Calculated properties

| Crystal | Space group | System | Method | Remark | Result |
|---|---|---|---|---|---|
| Y2(CN2)3 | C2/m | interstitial N | r2SCAN with HSE06 band edges | further charges may be stable | (2+/1+) double donor level above the valence band 0.27 eV; (2+/1+) double donor level below the conduction band 3.30 eV; (1+/0) donor level above the valence band 1.20 eV; (1+/0) donor level below the conduction band 2.37 eV; (0/1−) acceptor level above the valence band 2.01 eV; (0/1−) acceptor level below the conduction band 1.56 eV |
| Ca2PdIn3 | Pmm2 | - | r²SCAN | - | wavelength at the reflectance minimum 670 nm; reflectivity at the dip 57 % |
| Rb2KTiBr6 | Pmmn | - | r2SCAN+U+rVV10 | - | magnetic moment 0.1 μB/atom |
| rutile TiO2 | P42/mnm | interstitial Mg | HSE | further charges may be stable | zero-phonon transition energy for hole capture by the q = +1 defect 3.23 eV; reorganization energy for hole capture by the q = +1 defect 0.85 eV; ⟨ħω⟩ (h⁺ capture, initial q = +1) 82 meV; Huang–Rhys factor (lower bound) for hole capture in the +1 charge state 10.3; classical activation energy for non-radiative capture of a hole by the defect with charge +1 1.67 eV; photoluminescence peak energy for radiative recombination of a valence-band hole with the defect in charge state +1 2.38 eV |
| CsSrUCl6 | P-31c | - | r2SCAN+U | - | in-plane (ab) electron effective mass 14 m_e |
| Cu3NbSe2S2 | Cmm2 | Cu on Nb's site | HSE | - | (0/1−) acceptor level above the valence band 0.69 eV; (0/1−) acceptor level below the conduction band 1.63 eV; (1−/2−) double acceptor level above the valence band 1.77 eV; (1−/2−) double acceptor level below the conduction band 0.54 eV |
| BaPb3S4 | Cmmm | +1.6% uniaxial strain parallel to [010] | GGA-PBEsol | without LO-TO splitting | maximum zone-center phonon frequency (no LO-TO splitting) 246 cm⁻¹ |
| MgVNi2 | P4/mmm | - | r²SCAN | - | E_f -0.1 eV atom⁻¹ |
| LaPtSi | P213 | - | r²SCAN | - | plasma frequency 1.64 eV; rms band velocity at the Fermi level 2.24 ×10⁵ m/s; ρλ 45.0 ×10⁻¹⁶ Ω m² |
| C14H12O4S | Cc | - | r2SCAN+rVV10 | - | E_hull 261 meV atom⁻¹; cohesive energy (E_coh) 5.05 eV atom⁻¹; calculated density 1.56 g/cc |
| In3PAs2 | Cm | neutral In vacancy (V_{In}) (site 5 of 6), 36 atoms per supercell | B1WC | - | maximum spin magnetic moment on a single atom 0.147 μ_B |
| NbMnAs | Pnma | - | r²SCAN | - | stiffness coefficient c44 96.1 GPa; stiffness coefficient c55 75.1 GPa; stiffness coefficient c66 129 GPa |